Computed values

## Ac3Po4 in I-43d, no. 220
GGA-PBEsol results
mean linear thermal expansion at 300 K in the full quasi-harmonic approximation by PBEsol: 17.9 10⁻⁶/K
share of the positive part of the expansion at 300 K that modes with a negative Grüneisen parameter cancel, by PBEsol: 0.0 %

## Ba2Ag3Ge5 in P-4m2, no. 115
GGA-PBEsol results
mean linear thermal expansion at 300 K in the full quasi-harmonic approximation by PBEsol: 19.3 10⁻⁶/K
share of the other modes' expansion at 300 K that stiffening modes cancel, by PBEsol: 0.0 %
mismatch with 21 × 10⁻⁶/K of the mean linear thermal expansion at 300 K by PBEsol: 3.7 10⁻⁶/K

## barium disilicide (BaSi2) in R-3m, no. 166
GGA-PBEsol results
mean linear thermal expansion at 300 K in the full quasi-harmonic approximation by PBEsol: 6.4 10⁻⁶/K
share of the other modes' expansion at 300 K that stiffening modes cancel, by PBEsol: 17 %
expt.: BaSi2 (Pnma): linear thermal expansion coefficient 8.2 10⁻⁶/K (293 to 923 K)

## zirconium tin carbide MAX phase
GGA-PBEsol results
mean linear thermal expansion at 300 K in the full quasi-harmonic approximation by PBEsol: 7.6 10⁻⁶/K
share of the other modes' expansion at 300 K that stiffening modes cancel, by PBEsol: 0.0 %
mismatch with 8 × 10⁻⁶/K of the mean linear thermal expansion from 300 to 1000 K by PBEsol: 0.2 10⁻⁶/K
expt.: linear thermal expansion coefficient 8.3 10⁻⁶/K (211 MAX phase, polycrystal, dilatometry)

## L12 hafnium trialuminide in Pm-3m, no. 221
PBEsol, fully quasi-harmonic results
mean linear thermal expansion at 300 K in the full quasi-harmonic approximation by PBEsol: 12.3 10⁻⁶/K

## Li2PdZnGa2 in P-3m1, no. 164
GGA-PBEsol results
mean linear thermal expansion at 300 K in the full quasi-harmonic approximation by PBEsol: 30.9 10⁻⁶/K
share of the other modes' expansion at 300 K that stiffening modes cancel, by PBEsol: 0.0 %
product of the bulk modulus at 0 K and the squared mean linear expansion at 300 K by PBEsol: 47.2 J/(m³ K²)

## cubic yttrium hydride oxide in F-43m, no. 216
PBEsol, fully quasi-harmonic results
mean linear thermal expansion at 300 K in the full quasi-harmonic approximation by PBEsol: 9.0 10⁻⁶/K

## SrLaNi4P4 in P4/nmm, no. 129
GGA-PBEsol results
mean linear thermal expansion at 300 K in the full quasi-harmonic approximation by PBEsol: 26.4 10⁻⁶/K
share of the other modes' expansion at 300 K that stiffening modes cancel, by PBEsol: 0.0 %
product of the bulk modulus at 0 K and the squared mean linear expansion at 300 K by PBEsol: 37.2 J/(m³ K²)

## LaB2C2 in P4/mbm, no. 127
PBEsol, fully quasi-harmonic results
mean linear thermal expansion at 300 K in the full quasi-harmonic approximation by PBEsol: 5.3 10⁻⁶/K

## filled skutterudite BaOs4Sb12
GGA-PBEsol results
mean linear thermal expansion at 300 K in the full quasi-harmonic approximation by PBEsol: 8.3 10⁻⁶/K
share of the other modes' expansion at 300 K that stiffening modes cancel, by PBEsol: 1 %

## HoTa4C5 in I4/m, no. 87
PBEsol, fully quasi-harmonic results
mean linear thermal expansion at 300 K in the full quasi-harmonic approximation by PBEsol: 6.4 10⁻⁶/K

## LiSmCu2P2 in P-3m1, no. 164
GGA-PBEsol results
mean linear thermal expansion at 300 K in the full quasi-harmonic approximation by PBEsol: 17.8 10⁻⁶/K

## Mg5TlGa2 in I4/mcm, no. 140
GGA-PBEsol results
mean linear thermal expansion at 300 K in the full quasi-harmonic approximation by PBEsol: 26.5 10⁻⁶/K
share of the other modes' expansion at 300 K that stiffening modes cancel, by PBEsol: 0.0 %
adiabatic warming under pressure at 300 K by PBEsol: 11.0 K/GPa

## rock-salt ScAs in Fm-3m
PBEsol, fully quasi-harmonic results
mean linear thermal expansion at 300 K in the full quasi-harmonic approximation by PBEsol: 10.8 10⁻⁶/K

## nickel triphosphide (NiP3) in Im-3, no. 204
GGA-PBEsol results
mean linear thermal expansion at 300 K in the full quasi-harmonic approximation by PBEsol: 7.9 10⁻⁶/K
share of the other modes' expansion at 300 K that stiffening modes cancel, by PBEsol: 0.0 %

## CuZn3 in Cmcm, no. 63
PBEsol, fully quasi-harmonic results
mean linear thermal expansion at 300 K in the full quasi-harmonic approximation by PBEsol: 24.4 10⁻⁶/K

## Ca5Ga3 in I4/mcm
GGA-PBEsol results
mean linear thermal expansion at 300 K in the full quasi-harmonic approximation by PBEsol: 20.3 10⁻⁶/K
share of the other modes' expansion at 300 K that stiffening modes cancel, by PBEsol: 0.0 %
adiabatic warming under pressure at 300 K by PBEsol: 11.5 K/GPa

## AcPdSn in Imm2
GGA-PBEsol results
mean linear thermal expansion at 300 K in the full quasi-harmonic approximation by PBEsol: 16.7 10⁻⁶/K
share of the other modes' expansion at 300 K that stiffening modes cancel, by PBEsol: 0.0 %

## TbPd2P2 in I4/mmm, no. 139
GGA-PBEsol results
mean linear thermal expansion at 300 K in the full quasi-harmonic approximation by PBEsol: 14.9 10⁻⁶/K
share of the other modes' expansion at 300 K that stiffening modes cancel, by PBEsol: 0.0 %